compound & space group & functional & lattice vibrational free energy at 50 K [meV atom⁻¹] & lattice vibrational free energy at 100 K [meV atom⁻¹] & lattice vibrational free energy at 200 K [meV atom⁻¹] & lattice vibrational free energy at 298 K [meV atom⁻¹] & lattice vibrational free energy at 600 K [meV atom⁻¹] & lattice vibrational free energy at 1000 K [meV atom⁻¹] \\
\hline
TiCu$_2$P & I4$_1$/amd, No. 141 & r2SCAN & 41 & 38 & 25 & 2 & -110 & -318 \\
Cu2CdGeTe2Se2 & Fmm2 & r²SCAN+rVV10 & 23 & 17 & -8 & -45 & -202 & -469 \\
MgHgCd$_2$S$_4$ & I-42m, No. 121 & r²SCAN+rVV10 & 34 & 28 & 6 & -25 & -165 & -409 \\
scheelite SrWO$_4$ & I4$_1$/a, No. 88 & r2SCAN & 66 & 64 & 51 & 31 & -67 & -252 \\
LaAuSb & P6$_3$/mmc, No. 194 & r²SCAN+rVV10 & 17 & 9 & -21 & -63 & -236 & -526 \\
Ga$_2$Se$_2$S & Cc, No. 9 & r2SCAN & 33 & 29 & 9 & -21 & -155 & -393 \\
Ta2C & Pbcn & r2SCAN & 59 & 56 & 43 & 22 & -81 & -273 \\
Sr$_3$AlP$_3$ & Pnma, No. 62 & r²SCAN+rVV10 & 35 & 31 & 14 & -14 & -141 & -369 \\
CsVS$_2$ & C2/c, No. 15 & r²SCAN+rVV10 & 37 & 31 & 9 & -22 & -160 & -402 \\
CsLiCl$_2$ & C2/c, No. 15 & r²SCAN+rVV10 & 30 & 23 & -2 & -37 & -189 & -448 \\
Mn2VF6 & P42/mnm & r²SCAN+U & 47 & 45 & 33 & 12 & -94 & -292 \\
NH4TcO4 & I41/a & r²SCAN+rVV10 & 177 & 175 & 165 & 150 & 78 & -60 \\